Computed values

- LaPtPdAu in Pmmm, No. 47: DFT-PBEsol volume per atom 18.8 A^3/atom
- BaZnPb in P6_3/mmc, No. 194: DFT-r2SCAN modulus of the zinc nuclear quadrupole coupling e²Qq/h 23.8 MHz, Zn NQR frequency ν_NQR (highest line) 7.15 MHz, principal EFG component V_zz at the Pb site -23.2 ×10²¹ V/m², η_Q(Pb) 0.00